We ran r2SCAN+rVV10 on the yttrium magnesium antimonide Y₂MgSb₄ (P4̄m2, #115) and found that its number of 4d electrons per yttrium atom in filled states is 2.1, its DOS-weighted average of E − EF over occupied Y 4d states is -2.25 eV, its number of 5s electrons per antimony atom in filled states is 1.6, its DOS-weighted average of E − EF over occupied Sb 5s states is -8.98 eV, its number of 5p electrons per antimony atom in filled states is 3.8 and its DOS-weighted average of E − EF over occupied Sb 5p states is -2.27 eV.
We ran r2SCAN+rVV10 on Ge₀.₁₉As₀.₄₉S₀.₃₂ glass (remark: a learned potential made the glass; its conductivities tend to be high) and found that its k_min(300 K) in the Cahill-Pohl model is 0.38 W/mK, its high-T Cahill-Watson-Pohl minimum thermal conductivity is 0.39 W/mK, its longitudinal speed of sound is 2.87 km/s and its transverse sound velocity is 1.61 km/s.
When K on GaSb(001) is calculated with r2SCAN with HSE06 band edges (remark: this method failed a lab check: a barrier's change between two contacts on one III–V crystal; this method failed a lab check: a barrier's change between two nitrides or other such compounds on Si or Ge), the n-type SBH is -0.00264 eV and the p-type SBH is 0.540 eV.
When the yttrium cobalt germanide YCo₂Ge₂ (I4/mmm, #139) is calculated with DFT (r2SCAN), the number of 4p electrons per germanium atom in filled states is 3.1 and the DOS-weighted average of E − EF over occupied Ge 4p states is -3.60 eV.
We ran DFT (r2SCAN) on SSe₂Zn₃ (Cc, #9) and found that its Fröhlich polaron constant α of conduction electrons is 0.427, its binding energy of the electron polaron is 15 meV, its polaron effective mass m*p (electron) is 0.16 m₀, its valence-band Fröhlich constant is 0.928, its polaron binding energy for holes is 32 meV and its average ħω_LO is 34 meV.
We ran DFT (r2SCAN) on KLi2VO4 (I-42m) and found that its K-site Vzz is 0.24 ×10²¹ V/m², its ηQ(K) is 0.00, its K quadrupolar coupling constant CQ (absolute value) is 0.346 MHz, its maximum potassium nuclear quadrupole resonance (NQR) frequency is 0.173 MHz, its Li-site Vzz is 0.25 ×10²¹ V/m² and its ηQ(Li) is 0.00.
We ran hybrid DFT (HSE06) on Ni2GaSnAl (P21/m) and found that its D(E) averaged from about 0.4 eV below to about 0.4 eV above EF is 0.181 states/eV per atom.
When H at an interstitial site (Hᵢ) in magnesium zinc oxide MgZnO₂ (Pmc2₁, #26) is calculated with hybrid DFT (HSE06) (remark: further charges may be stable), the charge-state transition level (-/+) referenced to the VBM is 3.71 eV and the charge-state transition level (-/+) under the CBM is 0.15 eV.
We ran DFT (r2SCAN) on the Ti-Co-In compound Ti₅Co₆In (Cmmm, #65) and found that its orbital-resolved DOS at EF for Ti 3d (eV⁻¹ per Ti atom) is 0.48, its orbital-resolved DOS at EF for Co 3d (eV⁻¹ per Co atom) is 0.14, its orbital-resolved DOS at EF for In 5s (eV⁻¹ per In atom) is 0.012 and its orbital-resolved DOS at EF for In 5p (eV⁻¹ per In atom) is 0.24.
We ran r2SCAN+rVV10 on a (001) slab of vanadyl molybdate (P4/n, #85) and found that its surface energy per unit area is 0.36 J m-2.
When cesium diuranate (C2/m, #12) is calculated with r2SCAN+SOC, the spin-orbit-induced spin splitting in the valence band is 0.00 meV, the valence-band spin-splitting coefficient α is 0.00 eV Å, the conduction-band spin splitting is 0.00 meV and the linear spin-splitting coefficient of the conduction band is 0.00 eV Å.
When the Ag-Cu compound Ag₇Cu (Fm3̄m, #225) is calculated with WC (remark: doubtful: it includes the strain energy of another functional's geometry), the ΔEf is 0.04 eV/atom.
We ran DFT (r2SCAN) on the barium strontium tungsten oxide Ba₂SrWO₆ (P2₁/c, #14) and found that its number of 5p electrons per barium atom in filled states is 5.9, its barium 5p band centre (filled states only, valence band top at zero) is -10.70 eV, its number of 5d electrons per tungsten atom in filled states is 3.0, its tungsten 5d band centre (filled states only, valence band top at zero) is -3.68 eV, its number of 2p electrons per oxygen atom in filled states is 5.1 and its oxygen 2p band centre (filled states only, valence band top at zero) is -1.66 eV.
When the Sr-La-Rh compound SrLaRh (R3̄m, #166) is calculated with r2SCAN+rVV10, the Sr-site Vzz is 0.43 ×10²¹ V/m², the ηQ(Sr) is 0.00, the Sr quadrupolar coupling constant CQ (absolute value) is 3.17 MHz, the maximum strontium nuclear quadrupole resonance (NQR) frequency is 0.529 MHz, the La-site Vzz is 1.32 ×10²¹ V/m² and the ηQ(La) is 0.00.
We ran DFT (r2SCAN) on the palladium indium bismuth arsenide Pd₇InBi₂As₂ (C2/m, #12) and found that its ρλ figure of merit along the worst transport axis is 37.2 ×10⁻¹⁶ Ω m².
When the manganese hafnium sulfide Mn₂Hf₃S₈ (C2/m, #12) is calculated with DFT (r2SCAN), the average Bader volume of Mn is 12.5 Å³, the average Bader volume of Hf is 12.2 Å³ and the average Bader volume of S is 27.2 Å³.